Mg7Pd2Zn2 in C2/m / r2SCAN / energy above hull: 11 meV/atom / cohesive energy: 2.45 eV/atom / states at Fermi level: 0.28 per eV per atom / unenhanced Sommerfeld coefficient: 7.2 mJ/(mol K²) / density: 4.27 g/cm³
La2CuGa4Al3 in P-4m2 / r2SCAN / energy above hull: 57 meV/atom / cohesive energy: 3.92 eV/atom / states at Fermi level: 0.23 per eV per atom / unenhanced Sommerfeld coefficient: 5.3 mJ/(mol K²) / density: 5.85 g/cm³
Sc3HfCu4 in R-3m / r2SCAN / energy above hull: 26 meV/atom / cohesive energy: 4.47 eV/atom / states at Fermi level: 0.70 per eV per atom / unenhanced Sommerfeld coefficient: 13.20 mJ/(mol K²) / density: 6.98 g/cm³ / formation energy with spin-orbit coupling: -0.222 eV/atom
U2Co2Sn in P4/mbm / r2SCAN / energy above hull: 32 meV/atom / cohesive energy: 4.87 eV/atom / states at Fermi level: 1.01 per eV per atom / unenhanced Sommerfeld coefficient: 11.85 mJ/(mol K²) / density: 12.66 g/cm³ / formation energy with spin-orbit coupling: -0.197 eV/atom
Y2Rh3PtGa4 in P-4m2 / r2SCAN / energy above hull: 39 meV/atom / cohesive energy: 5.07 eV/atom / states at Fermi level: 0.45 per eV per atom / unenhanced Sommerfeld coefficient: 10.5 mJ/(mol K²) / density: 8.96 g/cm³ / formation energy with spin-orbit coupling: -0.904 eV/atom
CrRhPt2 in I-4m2 / r2SCAN / energy above hull: 53 meV/atom / cohesive energy: 5.33 eV/atom / states at Fermi level: 1.06 per eV per atom / unenhanced Sommerfeld coefficient: 10.00 mJ/(mol K²) / density: 15.71 g/cm³ / formation energy with spin-orbit coupling: -0.255 eV/atom
TiMnRhSn in F-43m / r2SCAN / energy above hull: 86 meV/atom / cohesive energy: 4.60 eV/atom / states at Fermi level: 0.65 per eV per atom / unenhanced Sommerfeld coefficient: 6.16 mJ/(mol K²) / density: 8.54 g/cm³ / formation energy with spin-orbit coupling: -0.449 eV/atom
Zr2CN in R-3m / r2SCAN / energy above hull: 8 meV/atom / cohesive energy: 7.47 eV/atom / states at Fermi level: 0.25 per eV per atom / unenhanced Sommerfeld coefficient: 2.32 mJ/(mol K²) / density: 6.88 g/cm³
Eu2Cd2As3 in C2/m / r2SCAN+rVV10 / energy above hull: 6 meV/atom / cohesive energy: 3.32 eV/atom / states at Fermi level: 0.13 per eV per atom / unenhanced Sommerfeld coefficient: 2.17 mJ/(mol K²) / density: 7.22 g/cm³
TiZnSn in Amm2 / r2SCAN / energy above hull: 74 meV/atom / cohesive energy: 3.35 eV/atom / states at Fermi level: 0.47 per eV per atom / unenhanced Sommerfeld coefficient: 3.30 mJ/(mol K²) / density: 7.26 g/cm³ / formation energy with spin-orbit coupling: -0.212 eV/atom
Sr2Au4GaSn3 in P-4m2 / r2SCAN / energy above hull: 9 meV/atom / cohesive energy: 3.58 eV/atom / states at Fermi level: 0.39 per eV per atom / unenhanced Sommerfeld coefficient: 9.2 mJ/(mol K²) / density: 9.54 g/cm³ / formation energy with spin-orbit coupling: -0.603 eV/atom
LaIrPN in P4/nmm / r2SCAN / energy above hull: 0.0 meV/atom / cohesive energy: 6.10 eV/atom / states at Fermi level: 0.21 per eV per atom / unenhanced Sommerfeld coefficient: 1.96 mJ/(mol K²) / density: 9.83 g/cm³ / formation energy with spin-orbit coupling: -1.282 eV/atom